Simulation summary

Formula  Space group  Case  Functional  Mean outward shift of the defect site's first shell of neighbours [Å]  Largest shift of a host atom [Å]
intermetallic Ti₂Ir₂Sn  P4/mbm, #127  neutral Va_Sn center, periodic cell with 30 atoms  r2SCAN meta-GGA  0.008  0.053
intermetallic Pt₃Ni  P6̄m2, #187  neutral Va_Ni center, periodic cell with 36 atoms  r2SCAN meta-GGA  -0.025  0.034